Computed values

We ran r²SCAN on MnSc3S6 (space group R3) and found that its convex hull distance ΔE_hull is 94 meV atom⁻¹, its cohesive energy (E_coh) is 5.09 eV/atom, its Fermi-level density of states is 0.41 per eV per atom, its Sommerfeld parameter γ from the bare DOS at EF is 9.6 mJ/(mol K²) and its D_calc is 3.12 g/cm3.
We ran r²SCAN on Pd4TiZr (space group Cmcm) and found that its convex hull distance ΔE_hull is 94 meV atom⁻¹, its cohesive energy (E_coh) is 5.12 eV/atom, its Fermi-level density of states is 0.69 per eV per atom, its Sommerfeld parameter γ from the bare DOS at EF is 9.78 mJ/(mol K²) and its D_calc is 9.76 g/cm3.
When Ca5YS6 (space group C2/m) is calculated with r²SCAN, the convex hull distance ΔE_hull is 13 meV atom⁻¹, the cohesive energy (E_coh) is 5.10 eV/atom, the Fermi-level density of states is 0.20 per eV per atom, the Sommerfeld parameter γ from the bare DOS at EF is 5.6 mJ/(mol K²) and the D_calc is 2.95 g/cm3.
When Sn7Ag5Sr (space group Imm2) is calculated with r²SCAN, the convex hull distance ΔE_hull is 128 meV atom⁻¹, the cohesive energy (E_coh) is 3.02 eV/atom, the Fermi-level density of states is 0.36 per eV per atom, the Sommerfeld parameter γ from the bare DOS at EF is 10.9 mJ/(mol K²), the D_calc is 7.77 g/cm3 and the SOC-corrected formation energy is -0.016 eV/atom.
We ran r²SCAN on Ir2CoScB2 (space group Cmmm) and found that its convex hull distance ΔE_hull is 49 meV atom⁻¹, its cohesive energy (E_coh) is 6.54 eV/atom, its Fermi-level density of states is 0.24 per eV per atom, its Sommerfeld parameter γ from the bare DOS at EF is 3.36 mJ/(mol K²), its D_calc is 11.91 g/cm3 and its SOC-corrected formation energy is -0.638 eV/atom.
We ran r²SCAN on Sr2AuZn (space group Amm2) and found that its convex hull distance ΔE_hull is 4 meV atom⁻¹, its cohesive energy (E_coh) is 2.64 eV/atom, its Fermi-level density of states is 0.63 per eV per atom, its Sommerfeld parameter γ from the bare DOS at EF is 5.92 mJ/(mol K²), its D_calc is 5.99 g/cm3 and its SOC-corrected formation energy is -0.530 eV/atom.
We ran r²SCAN on Au4AgMg (space group C2/m) and found that its convex hull distance ΔE_hull is 35 meV atom⁻¹, its cohesive energy (E_coh) is 3.31 eV/atom, its Fermi-level density of states is 0.26 per eV per atom, its Sommerfeld parameter γ from the bare DOS at EF is 3.72 mJ/(mol K²), its D_calc is 14.64 g/cm3 and its SOC-corrected formation energy is -0.265 eV/atom.
We ran r²SCAN on GaMg2Ba2 (space group C2/c) and found that its convex hull distance ΔE_hull is 46 meV atom⁻¹, its cohesive energy (E_coh) is 2.28 eV/atom, its Fermi-level density of states is 0.55 per eV per atom, its Sommerfeld parameter γ from the bare DOS at EF is 6.50 mJ/(mol K²) and its D_calc is 3.80 g/cm3.
We ran r²SCAN on InNi2Ti2 (space group P4/mbm) and found that its convex hull distance ΔE_hull is 0.0 meV atom⁻¹, its cohesive energy (E_coh) is 4.65 eV/atom, its Fermi-level density of states is 0.53 per eV per atom, its Sommerfeld parameter γ from the bare DOS at EF is 6.20 mJ/(mol K²) and its D_calc is 7.39 g/cm3.
When Ag2PdCa5 (space group Pbam) is calculated with r²SCAN, the convex hull distance ΔE_hull is 35 meV atom⁻¹, the cohesive energy (E_coh) is 2.87 eV/atom, the Fermi-level density of states is 0.55 per eV per atom, the Sommerfeld parameter γ from the bare DOS at EF is 10.48 mJ/(mol K²) and the D_calc is 3.76 g/cm3.
We ran r²SCAN on TiTaCAs (space group P63mc) and found that its convex hull distance ΔE_hull is 0.0 meV atom⁻¹, its cohesive energy (E_coh) is 6.68 eV/atom, its Fermi-level density of states is 0.20 per eV per atom, its Sommerfeld parameter γ from the bare DOS at EF is 1.88 mJ/(mol K²), its D_calc is 9.57 g/cm3 and its SOC-corrected formation energy is -0.901 eV/atom.
When AlCrHf (space group Imma) is calculated with r²SCAN, the convex hull distance ΔE_hull is 47 meV atom⁻¹, the cohesive energy (E_coh) is 4.75 eV/atom, the Fermi-level density of states is 0.85 per eV per atom, the Sommerfeld parameter γ from the bare DOS at EF is 6.00 mJ/(mol K²), the D_calc is 8.40 g/cm3 and the SOC-corrected formation energy is -0.271 eV/atom.